Simulation summary

According to r²SCAN, K2ClBr (Cm) has a conventional cell volume (32 atoms) of 1073 Å³.
At the rev-vdW-DF2 level, HfSn4Se7Te3 (P3m1, trigonal) shows a conventional cell volume (15 atoms) of 417.4 Å³.
At the r²SCAN+rVV10 level, manganese vanadium oxide (MnVO4) (P-1, triclinic) shows a unit cell volume of 118.1 Å³ and a number of formula units Z of 2.
At the r²SCAN level, the La-Li-Al compound LaLi3Al2 (P6/mmm, hexagonal) (remark: doubtful) shows a cell volume (6 atoms) of 127.8 Å³.
According to HSE, potassium palladium telluride (K2Pd3Te4) (P6_222, hexagonal) has a cell volume of 836.2 Å³, a number of formula units Z of 3 and a volume per atom of 30.97 Å³.
According to LDA, AlInP2 (P-4m2) has a unit cell volume of 89.27 Å³ and a number of formula units Z of 1.
At the LDA level, MgCdHg2Se4 (P3m1) shows a volume of the conventional unit cell of 436.8 Å³ and a number of formula units Z of 2.
At the r²SCAN level, Ce4C4Br3 (P-1, triclinic) shows a conventional cell volume of 511.5 Å³ and a number of atoms in the cell of 22.
At the HISS+SOC level, Mg2GeSn (I4/mmm, tetragonal) shows a unit cell volume (8 atoms) of 168.8 Å³ and a volume per atom of 21.10 Å³.
At the r²SCAN level, Mg2SiB6 (P6/mmm) shows a volume of the unit cell of 81.81 Å³, a number of formula units Z of 1 and a volume per atom of 9.090 Å³.
At the GGA-PBEsol level, cadmium selenate (Pmn2_1, orthorhombic) shows a unit cell volume of 163.3 Å³ and a number of formula units Z of 2.
According to r²SCAN+rVV10, indium gallium aluminum oxide (InGaAl2O6) (C2/c, monoclinic) has a cell volume V of 458.8 Å³, a number of atoms in the cell of 40 and a volume per atom of 11.47 Å³.
According to r²SCAN+U+rVV10, potassium cobalt chloride (KCoCl3) (Pnma, orthorhombic) has a conventional cell volume (20 atoms) of 451.0 Å³ and a volume per atom of 22.55 Å³.
According to PBE+U, Rb2VCrF8 (P2/c) has a unit-cell volume (24 atoms) of 386.2 Å³ and a volume per atom of 16.09 Å³.
According to r²SCAN+D4, C4H6O2 (P2_1/c, monoclinic) (remark: doubtful: the cell isn't fully relaxed) has a unit-cell volume of 809.6 Å³ and a number of formula units Z of 8.
At the MACE-MPA-0+D3(BJ) (machine-learned potential) level, anhydrous lithium hydroxide (Cmcm, orthorhombic) shows a cell volume (Z = 4) of 91.49 Å³.
According to GFN1-xTB (tight binding), hafnium zirconium sulfide (HfZr3S8) (C222, orthorhombic) has a volume of the unit cell of 579.9 Å³, a number of atoms in the cell of 24 and a volume per atom of 24.16 Å³.
According to r²SCAN, beta-V2O(PO4) (I4_1/amd, tetragonal) has a volume of the conventional unit cell (Z = 4) of 359.0 Å³.
According to MACE-MPA-0 (machine-learned potential), lithium selenogallate (Ibam, orthorhombic) has a volume of the unit cell of 410.9 Å³, a number of formula units Z of 4 and a volume per atom of 25.68 Å³.
At the OFR2 level, Mn2Ge (P63/mmc) shows a cell volume (Z = 2) of 74.40 Å³.
According to r²SCAN+rVV10, nitrogen(III) fluoride (P2_13, cubic) has a unit cell volume of 217.8 Å³ and a number of formula units Z of 4.
According to PET-OMat-S (machine-learned potential), BST 50/50 (Imm2, orthorhombic) has a conventional cell volume (20 atoms) of 259.1 Å³.
According to SOGGA, MgHfPd2 (Fm-3m) has a cell volume of 264.4 Å³, a number of atoms in the cell of 16 and a volume per atom of 16.52 Å³.
At the r²SCAN level, MnP-type platinum monosilicide shows a volume of the unit cell (Z = 4) of 120.8 Å³ and a volume per atom of 15.09 Å³.
At the SevenNet-l3i5 (machine-learned potential) level, the La-Au-Cd-Cu compound LaAuCdCu (F-43m, cubic) shows a cell volume V of 354.8 Å³, a number of formula units Z of 4 and a volume per atom of 22.17 Å³.
According to r²SCAN, Ga3B3As4Sb2 (P3m1) has a unit cell volume of 237.8 Å³ and a number of formula units Z of 1.
At the r²SCAN level, La3Ni2O7 (I4/mmm) shows a unit cell volume of 298.8 Å³ and a number of formula units Z of 2.
According to HSE06+D3, Cu2O(SO4) (C2/m) has a volume of the unit cell (32 atoms) of 375.7 Å³.
According to MACE-MPA-0 (machine-learned potential), ZrSi2O6 (C222, orthorhombic) has a cell volume V (18 atoms) of 315.0 Å³ and a volume per atom of 17.50 Å³.
At the r²SCAN level, 2H-vanadium(IV) sulfide (P6_3/mmc, hexagonal) shows a unit cell volume (Z = 2) of 111.7 Å³ and a volume per atom of 18.61 Å³.
At the HSE level, C15 HfNi2 shows a cell volume of 325.6 Å³ and a number of atoms in the cell of 24.
According to GGA-PBE, thallium titanium fluoride (Tl2TiF6) (P-3m1, trigonal) has a unit cell volume of 157.3 Å³ and a number of atoms in the cell of 9.